We ran r²SCAN on CuPdSc2 [Fm-3m] and found that its Sc–Cu nearest-neighbor distance is 2.83 Å and its Sc–Pd nearest-neighbor distance is 2.83 Å. We ran PBEsol on ThOF2 [Pmmn] and found that its minimum optical phonon frequency ω_min at the Γ point (imaginary modes negative) is 29.02 cm-1. We ran r²SCAN on a dilute Al solute in NbTi3N4 [Pm-3m] (remark: it replaces Nb; with a chemical potential of -1.65 eV for the replaced atom) and found that its solution energy E_sol (elemental solute reference) is -1.89 eV. We ran Stillinger-Weber (force field) on ordered Zn0.875Hg0.125Se0.875Te0.125 [P3m1] and found that its cell volume per atom is 24.2 Å³/atom. We ran PBEsol on the (11-20) surface of TiPo [P6_3/mmc] (7.4 Å thick) and found that its workfunction is 3.90 eV. We ran r²SCAN on SnInPt2Sr [P2_1/m] and found that its DOS at E_F is 0.40 per eV per atom. When zinc-blende InP [F-43m] is calculated with r²SCAN, the Fröhlich polaron binding energy E_p (hole) is 12 meV and the electron Fröhlich polaron binding energy is 5 meV. We ran r2SCAN+rVV10 on amorphous Sn6Se94 (remark: a learned potential made the glass) and found that its ⟨Z*⟩ of Se is -0.18 e and its ⟨Z*⟩ of Sn is 2.78 e. When palladium diantimonide [Pa-3] is calculated with HSE06 + SOC, the intrinsic thermopower at 300 K is 21 uV/K, the intrinsic thermopower at 600 K is 30 uV/K and the intrinsic thermopower at 900 K is 30 uV/K. We ran r²SCAN on Ba2NpO3N [Immm] and found that its cell volume per atom is 18.3 Å³/atom. When the (01-11) surface of α-quartz-type beryllium difluoride is calculated with r²SCAN, the specific surface energy is 0.85 J m⁻². We ran r²SCAN on V2NiGa [P4/mmm] and found that its orbital-resolved DOS at E_F for V 3d (eV⁻¹ per V atom) is 1.17, its orbital-resolved DOS at E_F for Ni 3d (eV⁻¹ per Ni atom) is 0.88, its orbital-resolved DOS at E_F for Ga 4s (eV⁻¹ per Ga atom) is 0.015 and its orbital-resolved DOS at E_F for Ga 4p (eV⁻¹ per Ga atom) is 0.19. We ran r2SCAN+U on MoBaO3 [Cm] and found that its n-type DOS effective mass is 7.6 m0, its CB effective density of states at 300 K is 5.3e+20 cm^-3, its separation between the lowest conduction band and the next one of the same spin is 0.12 eV, its hole eff. mass is 1.8 m0, its hole DOS mass m_dh is 3.5 m0 and its valence band effective density of states N_v at 300 K is 1.6e+20 cm^-3. We ran r2SCAN + SOC on C6H4N10S2Zn [C2/c] (remark: The undoped crystal's own electrons and holes change the coefficient by 10 μV/K or more up to 10¹⁸ per cm³ at 900 K, and the second set's often at heavier doping and lower temperature too. Those values hang on the gap, and on giving electrons and holes the same relaxation time. r2SCAN usually makes a gap too narrow. HSE06 gives these bands a gap of 2.39 eV; The holes are so heavy that they may hop rather than move in bands, which the calculation assumes) and found that its intrinsic conductivity normalised by the relaxation time τ at 900 K is 0.00048 ×10¹⁸ per Ω m s. We ran r2SCAN+U on CrMnTlO6 [C2] and found that its electric field gradient V_zz at Tl is 6.62 ×10²¹ V/m², its electric field gradient asymmetry η at the thallium nucleus is 0.85, its electric field gradient V_zz at Mn is -2.64 ×10²¹ V/m², its electric field gradient asymmetry η at the manganese nucleus is 0.16, its unsigned quadrupole coupling constant (QCC) of Mn is 21.1 MHz and its highest zero-field quadrupole resonance frequency of the Mn nuclei is 6.29 MHz. When Pt5Pd2Fe [I4/mmm] is calculated with r²SCAN, the ratio of absorption cross-section to particle volume for a small sphere suspended in water at wavelengths of 400 to 700 nm is 11 μm²/μm³ and the ratio of absorption cross-section to particle volume for a small sphere suspended in water at wavelengths of 700 to 1350 nm is 2.3 μm²/μm³. We ran r2SCAN+U on zinc manganese oxide [I4_1/a] and found that its valence-band hole effective mass within the ab plane is 1.8 m0 and its hole effective mass along c is 9.4 m0. We ran r2SCAN with HSE06 band edges on Ga vacancy in FeGa3 [P42/mnm] (site 4c at 0 0.5 0, in the growth that favours it most) and found that its ΔE_f(q = +3) with the Fermi energy at the VBM is 0.33 eV and its ΔE_f(q = +2) with the Fermi energy at the VBM is 0.71 eV. We ran optB86b-vdW on BeLaN [Cmcm] and found that its sliding barrier ΔE_slide is 30.14 meV/Å^2 and its sliding energy barrier (higher value if there are two interlayer gaps) is 30.14 meV/Å^2. When monoclinic scandium(III) oxide (-0.75% strain applied along the [001] axis) is calculated with r2SCAN+rVV10, the E_strained − E_unstrained is 0.633 meV/atom and the uniaxial tensile stress (negative in compression) is -2.447 GPa. When Ni5Li3O10 [P-1] is calculated with r2SCAN+U, the compression modulus is 103 GPa. When TiAu4Zn [C2/m] is calculated with r²SCAN, the ħω_p is 4.12 eV, the root-mean-square Fermi velocity is 5.62 ×10⁵ m/s, the ρ·λ is 17.4 ×10⁻¹⁶ Ω m², the lowest Drude plasma frequency is 3.16 eV, the highest plasma frequency ω_p in any direction is 4.70 eV and the resistivity–mean free path product along the best axis is 12.6 ×10⁻¹⁶ Ω m². When amorphous Zn51Sn49 oxide is calculated with r2SCAN+rVV10 (remark: a learned potential made the glass), the density is 6.196 g/cc, the elastic modulus is 123.204 GPa, the average cation coordination number is 5.094, the avg. bond length is 2.039 Å and the energy of formation is -1.691 eV atom⁻¹. When ScAgAu [I4mm] is calculated with r²SCAN, the ΔE_f is -0.62 eV atom⁻¹. We ran r²SCAN on the (010) surface of Sn5O10P2 [P-1] (O termination above O and 2 Sn) and found that its O surface-atom displacement along the outward normal, referenced to the slab center is -0.31 Å. When Cr2ReO6 [P42/mnm] is calculated with r2SCAN + SOC, the magnetization due to electron spin is 0.88 T. When MoCu2Br6 [R-3] is calculated with HSE06+D3(BJ) (remark: without LO-TO splitting), the highest phonon wavenumber at q = 0 (without LO–TO splitting) is 234 cm-1. We ran HSE06 on BaCa2O3 [P-3m1] and found that its theoretical lowest direct bandgap is 4.07 eV and its theoretical E_g (with SOC) is 3.85 eV. When ordered W0.75Mo0.25S2 [P-6m2] is calculated with r2SCAN+rVV10, the mean linear thermal expansivity at 1000 K is 7.8 ppm/°C and the mean linear thermal expansivity at 1300 K is 7.9 ppm/°C. We ran r2SCAN with HSE06 band edges on Sb_Ge in Ho3LiGe2O8F2 [C2/c] and found that its ZPL (h⁺ capture at q = -1) is 3.89 eV, its lattice relaxation energy for hole capture by the -1 charge state is 1.41 eV, its mean phonon energy E_ph for capture of a hole by the -1 charge state is 59 meV, its lower limit on the Huang–Rhys factor for hole capture by a center of charge -1 is 23.8 and its vertical emission energy for radiative hole capture by the -1 state is 2.48 eV. We ran HSE06 on Hg2LiCs3F9 [P-3m1] and found that its largest sphere-integrated Hg moment magnitude is 0.16 μ_B and its largest sphere-integrated F moment magnitude is 0.12 μ_B. We ran r²SCAN on orthorhombic calcium zirconium trioxide and found that its Pugh ratio (K/G) is 1.75, its longitudinal elastic wave velocity (v_l) is 7.90 km/s, its transverse sound velocity is 4.50 km/s, its average speed of sound is 5.00 km/s, its Debye temperature T_D is 635 K and its minimum lattice thermal conductivity is 1.7 W/(m K).